Computed values

In2SnN (space group P63/mmc) was studied in PBEsol, where its unit cell volume (Z = 2) equals 157.7 Å³.
NiAg4 (space group C2/m) was studied in PBEsol, where its unit cell volume (10 atoms) equals 153.6 Å³.